First-principles data

KY3F10 [Fm-3m], interstitial F by hybrid DFT (HSE06) => (+1/0) thermodynamic transition level above the valence band edge 0.60 eV, (+1/0) thermodynamic transition level below the conduction band edge 8.56 eV, (0/−1) thermodynamic transition level above the valence band edge 1.53 eV, (0/−1) thermodynamic transition level below the conduction band edge 7.63 eV
MgZnSe2 [Pmn21], Mg vacancy by r2SCAN+rVV10 with HSE06 band edges => (−1/−2) thermodynamic transition level above the valence band edge 1.50 eV, (−1/−2) thermodynamic transition level below the conduction band edge 1.48 eV
Ga4SnS7 [Pc], substitutional F on the S site (F_S), Wyckoff position 2a (0.36, 0.42, 0.69) by hybrid DFT (HSE06) => (+1/−1) thermodynamic transition level above the valence band edge 2.22 eV, (+1/−1) thermodynamic transition level below the conduction band edge 1.02 eV, (−1/−3) thermodynamic transition level above the valence band edge 2.93 eV, (−1/−3) thermodynamic transition level below the conduction band edge 0.31 eV
Cu2AlBSe4 [I-4], Se vacancy (V_Se) by hybrid DFT (HSE06) => (+2/0) thermodynamic transition level above the valence band edge 0.63 eV, (+2/0) thermodynamic transition level below the conduction band edge 2.00 eV, (0/−1) thermodynamic transition level above the valence band edge 1.22 eV, (0/−1) thermodynamic transition level below the conduction band edge 1.42 eV, (−1/−2) thermodynamic transition level above the valence band edge 1.87 eV, (−1/−2) thermodynamic transition level below the conduction band edge 0.76 eV